Compound	Symmetry	Method	Result
triclinic YGa$_{28}$Al$_{3}$O$_{48}$	P1	r2SCANh	total magnetic moment per formula unit 0.00 μ_B
triclinic BaSn$_{2}$F$_{6}$·H$_{2}$O	P-1	r2SCAN+rVV10	total spin moment 0.00 μB/formula unit
rhombohedral dirhodium trisulfide	R-3c	r²SCAN	total spin moment 0.00 μB per formula unit
tetragonal SrCaCo$_{4}$As$_{4}$	P4/mmm	r²SCAN	total magnetic moment per formula unit 3.1 μB